Calculated properties

crystal  space group  theory  result
Hf4PtZn  Cmmm  HSE  unit cell volume (Z = 2) 236.4 Å³
MnRh2P  Fm-3m  r²SCAN  cell volume V 214.1 Å³; number of atoms in the cell 16
calcite-type InBO3  -  PET-OMAD-S (machine-learned potential)  cell volume V (hexagonal axes) 315.1 Å³; number of formula units Z 6
rutile NiF2  P42/mnm  PBEsol, at 300 K with vibrations, on the crystal relaxed again in that  volume of the unit cell 66.06 Å³; number of atoms in the cell 6
TaW6Ru  P4/mmm  GGA-PBEsol  unit-cell volume (8 atoms) 125.2 Å³
BaYNO  P4/mmm  TM  unit-cell volume (Z = 1) 71.85 Å³
Bi2Ga4O9  P21212  r²SCAN  unit cell volume (Z = 2) 390.3 Å³
Nb2PdTe4  C2/m  r²SCAN  conventional cell volume 337.3 Å³; number of formula units Z 2
In4Sb3P  P-43m  GGA-PBE  unit cell volume (8 atoms) 267.6 Å³
K2TeI6  Fm-3m  GGA-PBEsol  volume of the unit cell 1503 Å³; number of formula units Z 4
Y3Ni2Au  P4/mmm  GGA-PBEsol  conventional cell volume 119.1 Å³; number of formula units Z 1
Ra7Ba2Bi2S6  Imm2  r²SCAN+rVV10  unit cell volume (34 atoms) 1408 Å³; volume per atom 41.40 Å³
Cs3NiO2(O2)2  P-1  r²SCAN+U  conventional cell volume 450.6 Å³; number of atoms in the cell 20
MgZrRh  P4/nmm  PET-OMat-S (machine-learned potential)  cell volume 110.4 Å³; number of formula units Z 2; volume per atom 18.41 Å³
Ru4Ni5Pt  Amm2  GGA-PBEsol  cell volume V (Z = 2) 242.0 Å³
AsAl2BN4  Cm  PBE+D3(BJ)  conventional cell volume 151.0 Å³; number of atoms in the cell 16
MgIn2Se4  Imma  HSE06+D3  volume of the conventional unit cell (Z = 4) 688.8 Å³
Tb8Rh5C12  C2/m  r²SCAN  cell volume V 736.0 Å³; number of atoms in the cell 50; volume per atom 14.72 Å³
Ni2Cu2Sn  I4mm  MACE-MPA-0 (machine-learned potential)  unit cell volume 134.1 Å³; number of atoms in the cell 10; volume per atom 13.41 Å³
GdMoC2  Pnma  PBE+U  conventional cell volume 214.1 Å³; number of formula units Z 4; volume per atom 13.38 Å³
TaMoCN  P3m1  GGA-PBEsol  cell volume (Z = 1) 42.00 Å³
KSrHgBi  F-43m  WC  volume of the unit cell (16 atoms) 528.5 Å³; volume per atom 33.03 Å³
Al2SnAs2  P3  r²SCAN+rVV10  unit cell volume 1528 Å³; number of atoms in the cell 60
Ru3WNi2Cu2Al8  Fmmm  PET-OMat-S (machine-learned potential)  conventional cell volume 860.4 Å³; number of atoms in the cell 64
RhO(OH)  Fdd2  r²SCAN+rVV10  volume of the conventional unit cell (Z = 16) 521.0 Å³; volume per atom 8.140 Å³
TiW2ZrSi4  Pmm2  SevenNet-l3i5 (machine-learned potential)  volume of the conventional unit cell 127.2 Å³; number of formula units Z 1
CaCu2Au10  Fmmm  r²SCAN  conventional cell volume (Z = 4) 935.5 Å³; volume per atom 17.99 Å³
Lu3NbO7  Cmcm  MACE-MPA-0 (machine-learned potential)  unit cell volume 559.8 Å³; number of formula units Z 4; volume per atom 12.72 Å³
Hf2Si  I4/mcm  GGA-PBEsol  volume of the conventional unit cell (Z = 4) 217.7 Å³; volume per atom 18.14 Å³
MgZrIrCu  F-43m  HSE  unit cell volume 260.7 Å³; number of formula units Z 4; volume per atom 16.29 Å³
Dy2Ni21B6  Fm-3m  GGA-PBE  volume of the conventional unit cell 1209 Å³; number of atoms in the cell 116
VSn  P213  LAK  unit cell volume (8 atoms) 146.6 Å³